compound & symmetry & case & method & Sommerfeld parameter γ [mJ/(mol K²)] \\
\hline
Co$_5$Al$_2$ & R$\bar{3}$m, no. 166 & - & PBEsol+DMFT & 151.97 \\
Nb$_6$PtAg & Pm$\bar{3}$, no. 200 & - & PBEsol+DMFT & 26.040 \\
Ti$_2$ZrMoTe$_8$ & P2/m, no. 10 & - & PBEsol+DMFT & 28.98 \\
Co$_{10}$TiAl & Imm2, no. 44 & - & PBEsol+DMFT & 123.8 \\
K$_2$ZrRuO$_6$ & Amm2, no. 38 & - & PBEsol+DMFT & 8.20 \\
Ca$_3$Mn$_2$CoRu$_3$P$_6$ & F222, no. 22 & - & PBEsol+DMFT & 23.13 \\
AgCu$_2$GaS$_4$ & Pmn2$_1$, no. 31 & -3% uniaxial strain along [001] & PBEsol+DMFT & 16.880 \\
TaIrAuNi & I$\bar{4}$m2, no. 119 & - & PBEsol+DMFT & 4.912 \\
infinite-layer NdNiO$_2$ & - & - & PBEsol+DMFT & 22.072 \\
VFeSb & P6$_3$/mmc, no. 194 & (11$\bar{2}$0) face, 8.7 Å film & PBEsol+DMFT & 28.323 \\
PtRuAl$_2$ & Fm$\bar{3}$m, no. 225 & - & PBEsol+DMFT & 2.628 \\
CaCo$_2$Ge$_2$ & I4/mmm, no. 139 & - & PBEsol+DMFT & 6.000 \\
NbSeS & Pm, no. 6 & - & PBEsol+DMFT & 5.070 \\
Ta$_4$W$_3$Mo$_4$ & C2/m, no. 12 & (110) face, 8.9 Å film & PBEsol+DMFT & 22.25 \\
CoCu & P$\bar{3}$m1, no. 164 & at 10 GPa & PBEsol+DMFT & 15.588 \\
V$_3$Mo & C2/m, no. 12 & - & PBEsol+DMFT & 15.500 \\